With r2SCAN meta-GGA, we obtain for orthorhombic NbMo2B4 (niobium molybdenum boride) (Immm, orthorhombic) (remark: metallic, and in good metals electrons carry most of the heat) a B/G ratio of 1.46, a v_l of 8.72 km/s, a shear wave velocity of 5.22 km/s, a mean acoustic wave velocity of 5.77 km/s, a Debye temperature T_D of 802 K and a lower limit of lattice thermal conductivity of 2.3 W/m·K.
With r2SCAN+rVV10, we obtain for monoclinic SrSb2 (strontium antimonide) (P21/m, monoclinic) a B/G ratio of 1.74, a v_l of 3.35 km/s, a shear wave velocity of 1.92 km/s, a mean acoustic wave velocity of 2.13 km/s, a Debye temperature T_D of 200 K and a lower limit of lattice thermal conductivity of 0.40 W/m·K.
Calculations on K3TiCl6 (P21/c) with r2SCAN+U+rVV10 yield a B/G ratio of 2.13, a v_l of 3.93 km/s, a shear wave velocity of 2.11 km/s, a mean acoustic wave velocity of 2.36 km/s, a Debye temperature T_D of 235 K and a lower limit of lattice thermal conductivity of 0.51 W/m·K.
Calculations on cubic CaMgAgAu intermetallic (F-43m, cubic) with r2SCAN meta-GGA (remark: metallic, and in good metals electrons carry most of the heat) yield a B/G ratio of 4.27, a v_l of 3.30 km/s, a shear wave velocity of 1.39 km/s, a mean acoustic wave velocity of 1.58 km/s, a Debye temperature T_D of 170 K and a lower limit of lattice thermal conductivity of 0.44 W/m·K.